DFT results

Within PET-OMAD-S (machine-learned potential), AsBrSr<sub>2</sub> (space group R-3m) (remark: without LO-TO splitting) is found to have a highest-frequency Γ mode without LO–TO splitting of 157 cm-1.

Within hybrid DFT (HSE06), As<sub>4</sub>Ba<sub>4</sub>Ga (space group P4<sub>2</sub>/nmc) is found to have a calculated E<sub>gap</sub> of 0.00 eV.

Within r2SCAN+rVV10 with HSE06 band edges, cubic TaIr<sub>3</sub> (100) on top of zinc-blende ZnTe (100) (remark: this method failed a lab check: a barrier's change between two metals on one substrate) is found to have an n-type barrier height of 1.71 eV and a p-type barrier height of 0.328 eV.

Within DFT (r2SCAN), Rh<sub>2</sub>SbY (space group P2<sub>1</sub>/m) is found to have an ε″ (interband, 0.5 eV) of 50, an ε″ (interband, 0.75 eV) of 21, an ε″ (interband, 1 eV) of 19, an ε″ (interband, 1.25 eV) of 21, an ε″ (interband, 1.5 eV) of 18 and an ε″ (interband, 2 eV) of 15.

Ga<sub>2</sub>Se<sub>4</sub>Sr (space group Cccm) was studied in r2SCAN+rVV10, where its electron effective mass m<sub>n</sub>* (density of states) equals 0.36 m_e, its effective conduction band density of states (300 K) equals 5.5e+18 cm^-3, its energy separation between the two lowest conduction bands equals 0.97 eV, its m<sub>h</sub>* equals 0.79 m_e, its density of states effective mass of holes equals 1.9 m_e and its N<sub>v</sub> at 300 K equals 6.5e+19 cm^-3.

Within DFT (r2SCAN), VCrGe2 (space group Pnma) (no spin) is found to have a formation energy from the elements of -0.03 eV/atom.

Within r2SCAN+rVV10, AgHgSI (space group Pmma) is found to have a calculated E<sub>gap</sub> of 1.66 eV.

monoclinic MoHoSr2O6 (space group P2_1/c) was studied in r2SCAN+U, where its average net Bader charge per Sr atom equals 1.62 e, its average net Bader charge per Ho atom equals 2.15 e, its average net Bader charge per Mo atom equals 2.67 e and its average net Bader charge per O atom equals -1.34 e.

MgNi<sub>2</sub>Sn (space group Fm-3m) was studied in DFT (r2SCAN), where its wavelength of the dip in reflectivity equals 580 nm and its reflectance at the dip equals 36 %.

Bi<sub>4</sub>O<sub>11</sub>SrTa<sub>2</sub>Te (space group Pmc2<sub>1</sub>) was studied in revTPSS, where its total magnetic moment per atom equals 0.00 μB per atom.

triclinic C18H18AuN6NaO2S6 (space group P-1) was studied in hybrid DFT (HSE06), where its calculated E<sub>gap</sub> equals 2.25 eV.

Within DFT (r2SCAN), B<sub>2</sub>CIr<sub>2</sub>La (space group I4/mmm) is found to have a formation energy from the elements of -0.64 eV/atom.

Within r2SCAN+rVV10, orthorhombic Cs<sub>2</sub>P<sub>3</sub> (111) with a hexagonal Zn (0001) overlayer is found to have a shortest nearest-neighbor distance across the interface of 2.46 Å and a potential step due to the interface dipole of 1.81 eV.

Sr migration by the interstitial mechanism in SrRu2O6 (space group P-31m) (charge: 2, path: the easiest) was studied in r2SCAN on a learned potential's paths, where its E<sub>mig</sub> equals 0.90 eV.

MnTe<sub>4</sub>Y (space group P4/nmm) was studied in r2SCAN+rVV10, where its ρ equals 5.90 g/cm^3, its energy relative to competing phases equals 11 meV per atom, its cohesive energy of the solid equals 3.87 eV/atom and its N(E<sub>F</sub>) equals 0.12 per eV per atom.

Within DFT (r2SCAN), Ni<sub>7</sub>PtSi<sub>8</sub> (space group P-1) is found to have a 24 component of the elastic stiffness tensor in Voigt notation of 0.7 GPa, a 25 component of the elastic stiffness tensor in Voigt notation of 0.8 GPa, a 26 component of the elastic stiffness tensor in Voigt notation of 5.0 GPa, a 34 component of the elastic stiffness tensor in Voigt notation of -1.5 GPa, a 35 component of the elastic stiffness tensor in Voigt notation of 0.6 GPa and a 36 component of the elastic stiffness tensor in Voigt notation of 10.7 GPa.

Within DFT (r2SCAN), B<sub>2</sub>GeO<sub>8</sub>Sm<sub>2</sub> (space group Pbcn) is found to have a number of electrons in occupied 5d states per Sm atom of 1.1, a barycentre of the filled part of the Sm 5d band referenced to the valence band edge E<sub>v</sub> of -2.51 eV, a number of electrons in occupied 4s states per Ge atom of 0.6, a barycentre of the filled part of the Ge 4s band referenced to the valence band edge E<sub>v</sub> of -7.10 eV, a number of electrons in occupied 4p states per Ge atom of 1.0 and a barycentre of the filled part of the Ge 4p band referenced to the valence band edge E<sub>v</sub> of -3.93 eV.

Within HSE06+SOC, n-type conduction in Ga<sub>2</sub>GeO<sub>5</sub> (space group Pnnm) is found to have a S (900 K, doping 1e+18 cm⁻³) of -491 μV/K, a S (900 K, doping 1e+19 cm⁻³) of -296 μV/K and a S (900 K, doping 1e+20 cm⁻³) of -123 μV/K.

La2MgRh4P3 (space group P-4m2) was studied in DFT (r2SCAN), where its number of electrons in occupied 5d states per La atom equals 2.2, its E<sub>F</sub>-referenced center of mass of the occupied La 5d partial DOS equals -3.05 eV, its number of electrons in occupied 4f states per La atom equals 0.2, its E<sub>F</sub>-referenced center of mass of the occupied La 4f partial DOS equals -2.18 eV, its number of electrons in occupied 4d states per Rh atom equals 8.4 and its E<sub>F</sub>-referenced center of mass of the occupied Rh 4d partial DOS equals -3.08 eV.

Within GW (G0W0@HSE06), Cu<sub>2</sub>Se<sub>3</sub>SnTeZn (space group Cm) is found to have a quasiparticle residue at the top of the valence band of 0.73 and a quasiparticle renormalization factor Z at the CBM of 0.76.

Al<sub>3</sub>Fe<sub>5</sub> (space group Im-3m) (+2% biaxial strain in the (001) plane, other dimensions held) was studied in MEAM (force field), where its E(ε) − E(0) equals 8.641 meV per atom and its mean in-plane normal stress in the tension-positive convention equals 5.311 GPa.

B<sub>2</sub>MoTi (space group Amm2) was studied in DFT (r2SCAN), where its electric field gradient V<sub>zz</sub> at Ti equals 0.44 ×10²¹ V/m², its quadrupole asymmetry parameter for titanium equals 0.27, its magnitude of e²qQ/h at the Ti site equals 2.64 MHz, its frequency of the uppermost Ti NQR line equals 0.560 MHz, its electric field gradient V<sub>zz</sub> at Mo equals 4.70 ×10²¹ V/m² and its quadrupole asymmetry parameter for molybdenum equals 0.43.

Within DFT (r2SCAN), EuGeO<sub>6</sub>Te (space group P312) is found to have a total magnetic moment per atom of 0.00 μB per atom.

GaIn<sub>5</sub>Zn (space group C2/c) was studied in DFT (r2SCAN), where its volume per atom equals 24.0 Å3/atom.

VMn2Co5 (space group I4/mmm) was studied in DFT (r2SCAN), where its μ_0M_s equals 1.87 T and its DOS spin polarization at E<sub>F</sub> equals 24 %.

Within hybrid DFT (HSE06), CsMoN<sub>3</sub>O<sub>11</sub> (space group C2) is found to have a calculated smallest valence-to-conduction band separation at the same k-point of 4.42 eV and a calculated SOC-corrected band gap of 4.41 eV.

Within r2SCAN+rVV10, K<sub>3</sub>Po<sub>2</sub>S (space group P-62m) is found to have an ε′(633 nm) of 0.51 and an imaginary dielectric function ε<sub>2</sub>(633 nm) of 0.29.

CuK<sub>2</sub>P (space group Cmcm) was studied in r2SCAN+rVV10, where its volume per atom equals 25.4 Å3/atom.

Nb2RuPtSn2 (space group I-42d) was studied in DFT (r2SCAN), where its energy separation between the two highest valence bands equals 0.00 eV.

CaSnSr (space group Pnma) was studied in DFT (r2SCAN), where its mass-specific heat capacity at 300 K equals 0.301 J g⁻¹ K⁻¹.

Within DFT (r2SCAN), monoclinic CeGe2O6 (space group C2/c) is found to have a volume per atom of 15.5 Å3/atom.

B<sub>9</sub>BaLiO<sub>15</sub> (space group R-3c) was studied in HSE06+D3, where its calculated E<sub>gap</sub> equals 7.48 eV.